Simulation summary

formula  symmetry  functional  result
B3Cr5  I4/mcm  DFT (PBE)  volume of the unit cell (32 atoms) 293.8 Å³; volume per atom 9.180 Å³
Bi7C20In9Pb4TeTi8Zr28  Cm  DFT (r2SCAN)  volume of the unit cell 2954 Å³; number of formula units Z 2; volume per atom 19.18 Å³
AlPd2Ti  P6_3/mmc  DFT (PBEsol)  unit cell volume 124.3 Å³; number of atoms in the cell 8
Sb4N5  I4/m  PET-OMat-S (machine-learned potential)  unit cell volume 276.2 Å³; number of formula units Z 2
barium nonahydridorhenate  P6_3/mmc  DFT (PBE)  unit cell volume 231.7 Å³; number of formula units Z 2
Li3SbSe4  I-42m  r2SCAN+D3(BJ)  cell volume 395.8 Å³; number of formula units Z 2
Cl4Cu3  I-42m  r2SCAN+rVV10  volume of the conventional unit cell (Z = 2) 283.8 Å³
A15 triniobium aluminide  Pm-3n  DFT (r2SCAN)  conventional cell volume 138.9 Å³; number of formula units Z 2